Simulation summary

CsAuI2 (P63/mmc) / HSE06+D3 / net spin moment: 0.0 μB/atom
RuTl2Cl2Br4 (C2/m), (010) biaxial strain, ε = -1.5% / r²SCAN / net spin moment: 0.2 μB/atom